| crystal | space group | theory | remark | result |
|---|---|---|---|---|
| orthorhombic LiSrBi | Pnma | r2SCAN with spin–orbit coupling | The undoped crystal's own electrons and holes change the coefficient by 10 μV/K or more up to 10¹⁸ per cm³ at 600 K and up to 10¹⁹ at 900 K, and the second set's often at heavier doping and lower temperature too. Those values hang on the gap, and on giving electrons and holes the same relaxation time. r2SCAN usually makes a gap too narrow | thermopower of the undoped material at 300 K assuming DOS-proportional scattering 657 uV/K; thermopower of the undoped material at 600 K assuming DOS-proportional scattering 341 uV/K; thermopower of the undoped material at 900 K assuming DOS-proportional scattering 240 uV/K |
| HfZr3N4 | Pmmm | DFT-PBEsol | - | softest optical mode frequency at q = 0 (negative if unstable) 126.0 1/cm; λ 0.668; electron mean free path (EMFP) at 300 K 6.061 nm |